| Formula | Symmetry | Theory | Result | expt. |
|---|---|---|---|---|
| Cs₅AgF | C2/c, monoclinic | DFT (r2SCAN) | E above hull 67 meV per atom; cohesive energy E_c 1.77 eV/atom; ρ 2.31 g/cc | - |
| MgCrF₄ | C2/c, monoclinic | r²SCAN+U | E above hull 40 meV per atom; ρ 3.56 g/cc | - |
| Sr₃BiAs | P2₁/c, monoclinic | r²SCAN+rVV10 | E above hull 37 meV per atom; cohesive energy E_c 3.49 eV/atom; ρ 5.06 g/cc; energy of formation including the spin-orbit interaction -1.191 eV/atom | - |
| Tl(NH₃)₂Br | C2/c, monoclinic | r²SCAN+rVV10 | E above hull 12 meV per atom; cohesive energy E_c 3.21 eV/atom; ρ 3.93 g/cc; energy of formation including the spin-orbit interaction -0.456 eV/atom | - |
| LiGdAuIn | F-43m | DFT (r2SCAN) | E above hull 0.0 meV per atom; cohesive energy E_c 3.54 eV/atom; ρ 9.74 g/cc; energy of formation including the spin-orbit interaction -0.706 eV/atom | - |
| Rb₂SnCl₄F₂ | C2/m, monoclinic | r²SCAN+rVV10 | E above hull 34 meV per atom; cohesive energy E_c 3.56 eV/atom; ρ 3.56 g/cc; energy of formation including the spin-orbit interaction -2.203 eV/atom | - |
| MgNiP4O12 | C2/c | r²SCAN+U | E above hull 0.0 meV per atom; ρ 3.16 g/cc | - |
| GeTe2O6 | C2/c | DFT (r2SCAN) | E above hull 106 meV per atom; cohesive energy E_c 4.05 eV/atom; ρ 3.70 g/cc; energy of formation including the spin-orbit interaction -1.205 eV/atom | - |
| Ag₂GeTe₂Se | Cmc2₁, orthorhombic | r²SCAN+rVV10 | E above hull 44 meV per atom; cohesive energy E_c 3.10 eV/atom; ρ 5.98 g/cc; energy of formation including the spin-orbit interaction -0.081 eV/atom | - |
| C12H8CdN10S2 | Aea2 | r²SCAN+rVV10 | E above hull 256 meV per atom; cohesive energy E_c 4.98 eV/atom; ρ 1.92 g/cc | - |
| Li₃AlBi₂ | Ibam, orthorhombic | DFT (r2SCAN) | E above hull 0.0 meV per atom; cohesive energy E_c 2.57 eV/atom; ρ 5.54 g/cc; energy of formation including the spin-orbit interaction -0.398 eV/atom | - |
| Na₂V₃O₅(PO₄)₂ | Pccn, orthorhombic | r²SCAN+U | E above hull 0.0 meV per atom; ρ 3.06 g/cc | - |
| LiGaMo₂O₈ | P1̄, triclinic | DFT (r2SCAN) | E above hull 0.0 meV per atom; cohesive energy E_c 5.36 eV/atom; ρ 4.21 g/cc | LiGaMo2O8 (phase not stated): density 4.13 g/cm³ (single crystal) |
| C₂₄H₂₃NO₅S | P1, triclinic | r²SCAN+rVV10 | E above hull 185 meV per atom; cohesive energy E_c 5.04 eV/atom; ρ 1.39 g/cc | - |
| TlGdMnSe3 | Cmcm | r²SCAN+rVV10 | E above hull 34 meV per atom; cohesive energy E_c 4.36 eV/atom; ρ 6.63 g/cc; energy of formation including the spin-orbit interaction -1.297 eV/atom | - |
| CsAlTiO₄ | Imm2, orthorhombic | DFT (r2SCAN) | E above hull 13 meV per atom; cohesive energy E_c 5.96 eV/atom; ρ 3.50 g/cc | - |
| CsPaH₂Cl₈ | P1̄, triclinic | r²SCAN+rVV10 | E above hull 8 meV per atom; cohesive energy E_c 3.65 eV/atom; ρ 3.36 g/cc; energy of formation including the spin-orbit interaction -1.757 eV/atom | - |
| K2NaEuCl6 | R-3m | r²SCAN+rVV10 | E above hull 90 meV per atom; cohesive energy E_c 3.58 eV/atom; ρ 2.58 g/cc | - |
| C16H9CrMnO7 | P-1 | r²SCAN+rVV10 | E above hull 384 meV per atom; cohesive energy E_c 5.39 eV/atom; ρ 1.85 g/cc | - |
| Ca2BiF | P21/c | r²SCAN+rVV10 | E above hull 18 meV per atom; cohesive energy E_c 4.23 eV/atom; ρ 4.93 g/cc; energy of formation including the spin-orbit interaction -2.251 eV/atom | - |
| ordered In₀.₁₂₅Ga₀.₈₇₅As | F4̄3m, cubic | DFT (r2SCAN) | E above hull 14 meV per atom; cohesive energy E_c 3.26 eV/atom; ρ 5.32 g/cc | - |
| Na₂Y₂UTe₆ | C2/m, monoclinic | r²SCAN+rVV10 | E above hull 45 meV per atom; cohesive energy E_c 4.29 eV/atom; ρ 5.51 g/cc; energy of formation including the spin-orbit interaction -1.382 eV/atom | - |
| TlCuInF6 | Imma | DFT (r2SCAN) | E above hull 36 meV per atom; cohesive energy E_c 3.80 eV/atom; ρ 5.35 g/cc; energy of formation including the spin-orbit interaction -2.258 eV/atom | - |
| Y₂Cu(SO₄)₂(TeO₃)₂ | P1̄, triclinic | DFT (r2SCAN) | E above hull 0.0 meV per atom; cohesive energy E_c 4.95 eV/atom; ρ 4.65 g/cc; energy of formation including the spin-orbit interaction -1.979 eV/atom | - |